DFT results

Compound; Symmetry; Functional; Remark; ρ_calc [g/cm3]; Lattice parameter c [Å]; ⟨d⟩ from the Cr site to its 6 NNs [Å]
HfCr3C2N2; R-3m; PBEsol; "not the ground state; doubtful"; 8.566; 28.65; 2.067